DFT results

1. Mo2FePt (Pmmm, orthorhombic): r2SCAN with spin–orbit coupling anisotropy constant K 2.16 MJ/m³, MAE 0.78 meV per magnetic atom
2. BaSrC4 (Cmmm): DFT (r2SCAN) theoretical bandgap energy 1.89 eV
3. BiInS2 (C2/m, monoclinic): r2SCAN+rVV10 elastic stiffness constant C44 25.9 GPa, elastic stiffness constant C55 6.4 GPa, elastic stiffness constant C66 2.7 GPa, elastic stiffness constant C15 14.6 GPa, elastic stiffness constant C25 -1.0 GPa, elastic stiffness constant C35 2.7 GPa
4. CrAs3Se6S2 (C2/m): hybrid DFT (HSE06) theoretical bandgap energy 0.00 eV